Simulation summary

Rh6Sn5B2 in P-62m by PBEsol+SOC → resistivity at 300 K (a) 21 μΩ cm, resistivity at 300 K (c) 20 μΩ cm
YCu$_{2}$Al$_{4}$ in Pnma by r²SCAN → mean interband ε2 from 800 to 2500 nm 37
Cs$_{2}$Mo$_{3}$O$_{9}$(TeO$_{3}$) in P6$_{3}$ by r²SCAN → largest longitudinal e 0.83 C/m², largest longitudinal d 23.4 pC/N, largest shear d 37.1 pC/N, size of hydrostatic d 13.9 pC/N, largest longitudinal g 223 mV m/N, largest thickness coupling k2 14.8 %
FeGe in contact with diamond (110) by r²SCAN → interface energy 3.76 J/m²
Nd$_{3}$Si$_{2}$S$_{8}$Br in C2/c by r²SCAN → elastic constant (C46) -0.4 GPa
NaBeAs in P6$_{3}$/mmc by r²SCAN → electron Frohlich coupling 0.877, electron polaron binding 27 meV, electron polaron mass 0.68 m_e, hole Frohlich coupling 0.870, hole polaron binding 26 meV, hole polaron mass 0.66 m_e
LaCrO3 in Pnma, (100) surface, ending in 2 O over La, from the bulk band edges by r²SCAN+U → surface electron affinity 2.43 eV
Zr$_{3}$NiGe$_{2}$ in Pnma by r²SCAN → field gradient Vzz (Ni) 1.79 ×10²¹ V/m², field gradient's asymmetry (Ni) 0.13, quadrupole coupling size (Ni) 7.02 MHz, highest NQR line (Ni) 3.52 MHz
Gd$_{6}$AmO$_{12}$ in R$\bar{3}$ by r²SCAN → electrons per atom (filled shells, Am 5f) 5.7, band centre from the valence band top (filled shells, Am 5f) -1.73 eV, electrons per atom (filled shells, O 2p) 4.8, band centre from the valence band top (filled shells, O 2p) -2.02 eV
c-boron nitride, C replacing B adjacent to S replacing N by HSE (remark: C_B–S_N(-2) can rearrange into a lower defect; C_B–S_N(-2) has rearranged away from the named sites; C_B–S_N can rearrange into a lower defect) → net spin moment (charge -2) 0 μB
In$_{2}$TaNb$_{2}$S$_{6}$ in R32 by r²SCAN+rVV10 → states at Fermi level with spin-orbit coupling 0.26 per eV per atom
ScMg$_{3}$In in R3m by r²SCAN → colour CIELAB (L*) 83, colour CIELAB (a*) 3, colour CIELAB (b*) 7, colour CIELAB (C*) 7
stannite Cu$_{2}$CdSiTe$_{4}$ by r²SCAN+rVV10 → mean electron mass 0.22 electron masses
LaAgOS in P4/nmm, O vacancy by r²SCAN with HSE06 band edges (remark: further charges may be stable; The perfect crystal gains by a distortion that a defect or a carrier set off in another calculation, so it is probably unstable at 0 K, and these numbers are for the undistorted form) → unpaired electrons (charge +2) 0.00, unpaired electrons (charge +1) 1
NiB (010)/ZnGa$_{2}$S$_{4}$ (100) stack by r²SCAN+rVV10 → shortest distance across 1.92 Å, interface dipole -0.83 eV
RaPbSi$_{2}$O$_{6}$ in Cmcm by r²SCAN → r2SCAN gap without the coupling 4.33 eV
UI2Br2 in C2/c, no. 15 by r²SCAN+rVV10 shifted to the HSE06 gap → refractive index at long wavelengths 2.08, electronic permittivity 4.33, refractive index at 589 nm 2.37, birefringence at long wavelengths 0.199, birefringence at 589 nm 0.325, onset of direct absorption at 1 per μm 2.02 eV
anti-B-sesquioxide-type trimagnesium dinitride by r²SCAN → bulk over shear modulus 1.58, longitudinal sound speed 8.77 km/s, transverse sound speed 5.14 km/s, mean sound speed 5.70 km/s, Debye temperature 751 K, minimum lattice thermal conductivity 2.1 W/(m K)
Mg (0001)/Si$_{2}$CN$_{4}$ (100) stack by r²SCAN+rVV10 (remark: this method failed a lab check: work of separation) → work of separation 1.18 J/m²
amorphous Al$_{0.5}$Hf$_{0.5}$O$_{1.07}$N$_{0.46}$ gate dielectric on GaN by r²SCAN with hybrid band edges (remark: a learned potential made the glass; this method failed a lab check: barrier for electrons) → electron barrier 1.468 eV
Fe$_{9}$Rh$_{3}$B$_{4}$ in Pm by r²SCAN → net moment 1.51 μB per atom
zirconium(IV) fluoride in Ccce, isolated sheet, 3L by r²SCAN+D3(BJ) → cleavage energy 0.25 J/m²
a-AsSbSe (atomic ratio As:Sb:Se = 39:24:37) by r²SCAN+rVV10 (remark: a learned potential made the glass) → electronic dielectric constant 13.9, static dielectric constant 28.0
KLaMgS$_{3}$ in Pnma by r²SCAN+rVV10 → electron mass (along b) 1.6 m_e, electron mass (along a) 3.4 m_e, electron mass (along c) 3.6 m_e